DFT results

formula; space group; method; result
SnSi2O6; C2, monoclinic; SevenNet-0 (machine-learned potential); "cell volume 270.0 Å³; number of atoms in the cell 18"
cubic PbHfO3; Pm-3m, cubic; LAK; "volume of the conventional unit cell (5 atoms) 71.29 Å³; volume per atom 14.26 Å³"
Sn3Ge12C; P3m1, trigonal; GFN1-xTB (tight binding); unit-cell volume (16 atoms) 387.1 Å³
Ba2NiTeO6; R-3m, rhombohedral; GGA-PBE; cell volume (hexagonal axes, 60 atoms) 862.8 Å³
diamond cubic Sn; -; GGA-PBEsol; "volume of the unit cell (8 atoms) 279.3 Å³; volume per atom 34.91 Å³"
Ru12AlGa2; I4/m, tetragonal; SOGGA; volume of the unit cell (Z = 2) 401.4 Å³
NbTiSi2; Amm2, orthorhombic; HSE; unit-cell volume (Z = 2) 118.8 Å³
BaCa3S4; P4/mmm, tetragonal; r²SCAN; "unit cell volume 208.2 Å³; number of formula units Z 1"